{"compound": "bixbyite In2O3", "system": "vacancy-Sn pair (v_{In}–Sn_{In})", "method": "HSE", "remark": "the host may rearrange around Sn_In–v_In(+1)", "E_bind for Sn_{In}^{1+} + v_{In}^{0} → (Sn_{In}–v_{In})^{1+} (energy released on pairing) [eV]": 0.43}